Simulation summary

[DFT (r2SCAN)] MgPd2Zn in Fm-3m: cell volume per atom = 14.7 A^3/atom
[DFT (r2SCAN)] Be2BaAs2 in I4/mmm: cell volume per atom = 19.8 A^3/atom
[DFT (r2SCAN)] Au3Ca6Ge5 in Cm: elastic tensor component C44 = 40.7 GPa, elastic tensor component C55 = 39.3 GPa, elastic tensor component C66 = 29.5 GPa, elastic tensor component C15 = 1.9 GPa, elastic tensor component C25 = 7.9 GPa, elastic tensor component C35 = 2.6 GPa
[r2SCAN+U] In2CoGeO6 in R3, T/K = 300: median free path ℓ of the phonons that carry heat = 75 nm, median heat-carrier speed = 3.1 km s⁻¹, median τ of heat-carrying phonons = 21 ps